{"compound": "Pd1 Pt1 Rh1 Sn1", "space_group": "F-43m", "method": "DFT-r2SCAN", "CIELAB lightness L*": 79, "redness (a*)": -3, "color parameter b*": 6, "CIE 1976 a,b chroma": 6}
{"compound": "zirconium monosilicide (111) [Cmcm]/zinc metastannate (11-20) [R3c] interface", "method": "r²SCAN+rVV10", "shortest distance across the interface [Å]": 1.72, "interfacial dipole [eV]": -1.27}
{"compound": "CuAu3(100) [Pm-3m]/hafnium triselenide (001) [P21/m] interface", "method": "r²SCAN+rVV10", "shortest distance across the interface [Å]": 2.45, "interfacial dipole [eV]": 0.128}
{"compound": "MoNi4Pt5", "space_group": "P4/mmm", "method": "DFT-r2SCAN", "largest spin magnetic moment in an atom-centered sphere [μ_B]": 0.98}
{"compound": "C12H44Cl2MnN8O10", "space_group": "P-1", "method": "r²SCAN+U+rVV10", "energy above the convex hull [meV/atom]": 130, "density ρ [g/cm³]": 1.47}
{"compound": "half-Heusler DyNiBi", "method": "DFT-r2SCAN", "remark": "signs depend on the cell's orientation", "second harmonic generation (SHG) coefficient d14 [pm/V]": -826}
{"compound": "SrPtZnAl2", "space_group": "I4mm", "method": "DFT-HSE06", "remark": "without LO-TO splitting", "highest-frequency Γ mode without LO–TO splitting [cm^-1]": 297}
{"compound": "Ni1 S2 Te1", "space_group": "R-3m", "method": "DFT-r2SCAN", "Im ε_inter at ħω = 3 eV": 10, "Im ε_inter at ħω = 5 eV": 4.9}
{"compound": "Sn1 Y1", "space_group": "Pnma", "method": "DFT-r2SCAN", "real part of the dielectric constant at a wavelength of 633 nm": 8.0, "ε2 at 633 nm": 16}
{"compound": "Ge1 Pb1 S4 Tl2", "space_group": "P21/c", "method": "r²SCAN+rVV10", "mean atoms-in-molecules (AIM) charge on Tl [e]": 0.62, "mean atoms-in-molecules (AIM) charge on Pb [e]": 1.08, "mean atoms-in-molecules (AIM) charge on Ge [e]": 1.40, "mean atoms-in-molecules (AIM) charge on S [e]": -0.93}
{"compound": "Pt1 Rh5 Ta2", "space_group": "Pbam", "method": "DFT-r2SCAN", "C_abs/V of a small sphere in water (400–700 nm) [μm²/μm³]": 6.1, "C_abs/V of a small sphere in water (700–1350 nm) [μm²/μm³]": 3.5}
{"compound": "In2 S1 Ti6", "space_group": "P-62m", "method": "DFT-r2SCAN", "ħω_p [eV]": 1.93, "root-mean-square Fermi velocity [×10⁵ m/s]": 2.01, "electrical resistivity times electron MFP [×10⁻¹⁶ Ω m²]": 29.2, "lowest plasma frequency ωp [eV]": 1.41, "maximum plasma frequency [eV]": 2.68, "resistivity scaling figure of merit ρλ for the best axis [×10⁻¹⁶ Ω m²]": 16.0}
{"compound": "La1 Mo2 N6 Y1", "space_group": "Pm", "system": "+2.4% uniaxial deformation along [001]", "method": "DFT-HSE06", "calculated minimum direct band gap [eV]": 2.175}
{"compound": "Ba1 O7 P2 Zn1", "space_group": "P-1", "system": "antisite Zn on the Ba sublattice (ZnBa)", "method": "r²SCAN with HSE06 band edges", "number of unpaired electrons (q = +1)": 1, "number of unpaired electrons (q = 0)": 0.00, "number of unpaired electrons (q = -1)": 1, "number of unpaired electrons (q = -2)": 0.00}
{"compound": "Ag1 Ca1 Ge2 Ni1", "space_group": "I-4m2", "method": "DFT-r2SCAN", "Fermi-level density of states [per eV per atom]": 0.53}
{"compound": "Hf1 In5 Y4", "space_group": "P4/mmm", "method": "DFT-r2SCAN", "magnetic moment [μB per atom]": 0.00}
{"compound": "C8H12MgN2O8", "space_group": "P21/c", "system": "(0 1 0) surface, terminated by O (out of CO) over O, half a plane of H, C (out of CO), 2 C, 2 H, CH3ON, MgO2, CH3ON, 2 H, 2 C, CO, O, 2 H, O, CO and 2 C, from the bulk band edges", "method": "DFT-HSE06", "surface ionization potential [eV]": 8.97}
{"compound": "Ag4 Pd1 Y5", "space_group": "P4/mmm", "method": "DFT-r2SCAN", "elastic stiffness constant C11 [GPa]": 114, "elastic stiffness constant C12 [GPa]": 56.8, "elastic stiffness constant C13 [GPa]": 59.4, "elastic stiffness constant C33 [GPa]": 110, "elastic stiffness constant C44 [GPa]": 31.6, "elastic stiffness constant C66 [GPa]": 32.7}
{"compound": "Ba2 Bi1 O6 V1", "space_group": "Cmc21", "method": "DFT-r2SCAN", "static dielectric constant ε0": 12.5, "measured": "Ba2 Bi1 O6 V1 (monoclinic): static permittivity = 25 (ceramic, 298 K, approximate value)"}
{"compound": "sodium chloride (100) [Fm-3m]/phosphorus(010) [Cmce], coincidence cell 2", "method": "r²SCAN+rVV10 with HSE06 band edges", "valence band offset Ev(film) − Ev(substrate) [eV]": -2.95, "conduction band offset Ec(film) − Ec(substrate) [eV]": 3.34}
{"compound": "LaMnCoP2", "space_group": "F222", "method": "MACE-MPA-0 (machine-learned potential)", "K0 [GPa]": 96}
{"compound": "Bi3 O3 S1", "space_group": "R-3", "method": "r²SCAN + SOC", "remark": "The undoped crystal's own electrons and holes change the coefficient by 10 μV/K or more up to 10²¹ per cm³ at 300 K, up to 10²¹ at 600 K and up to 10²¹ at 900 K, and the second set's often at heavier doping and lower temperature too. Those values hang on the overlap, and on giving electrons and holes the same relaxation time. r2SCAN can close a real gap. HSE06 gives these bands no gap", "intrinsic a-axis thermopower at 300 K [μV K⁻¹]": -12, "intrinsic a-axis thermopower at 600 K [μV K⁻¹]": -19, "intrinsic a-axis thermopower at 900 K [μV K⁻¹]": -19, "undoped thermopower at 300 K with ∇T along c [μV K⁻¹]": 58, "undoped thermopower at 600 K with ∇T along c [μV K⁻¹]": 72, "undoped thermopower at 900 K with ∇T along c [μV K⁻¹]": 76}
{"compound": "HfNbTa2Ge2", "space_group": "Cmcm", "method": "DFT-PBEsol", "remark": "doubtful: the cell and its end members may not have kept one structure", "mixing energy relative to HfTaGe and NbTaGe in the I4/mmm structure [meV/atom]": -5.644}
{"compound": "La3 O6 Y1", "space_group": "Ia-3", "system": "antisite Y on the La sublattice (YLa)", "method": "r²SCAN with HSE06 band edges", "(+/0) charge transition level above the VBM [eV]": 0.53, "(+/0) charge transition level below the CBM [eV]": 3.99}